AM05 gives CrPdO$_{4}$ (Cmmm) (spins up-up-down) (remark: doubtful: it includes the strain energy of another functional's geometry) a relative energy (ferromagnetic start = 0) of 9.836 meV per Cr atom.